According to WC, Rb₂GaH₅ (rubidium gallium hydride) (I4mm, No. 107) has a unit cell volume (Z = 2) of 279.0 Å³.